First-principles data

PdTe (R3m) by r2SCAN => unit-cell volume (hexagonal axes, Z = 9) 409.0 Å³, volume per atom 22.72 Å³
LiH (Fm-3m) by r2SCAN => unit-cell volume (8 atoms) 64.24 Å³